Q: What does r2SCAN give for trigonal ordered Mg0.75Zn0.25Se in P3m1, trigonal?
A: The harmonic mean of the directional hole effective masses is 0.502 m_0.

Q: What does PBE give for orthorhombic CeBC3 in Cmmm, orthorhombic?
A: The magnetic moment per atom is 0.00 μ_B/atom.

Q: What does r2SCAN give for cubic triiron silicide (Fe3Si) in Pm-3m, cubic?
A: The bulk modulus B is 168 GPa.

Task: estimate the SevenNet-l3i5+D3(BJ) (machine-learned potential) result for a sheet of HfZrSeS5 in Pm (1 layer).
Answer: energy of cleavage 0.34 J/m²